Simulation summary

At the r2SCAN level, V6Ga2P (space group P-62m, no. 189) shows an energy above hull of 15 meV/atom, a cohesive energy of 4.60 eV/atom, a states at Fermi level of 0.57 per eV per atom, an unenhanced Sommerfeld coefficient of 12.15 mJ/(mol K²) and a density of 6.36 g/cm³.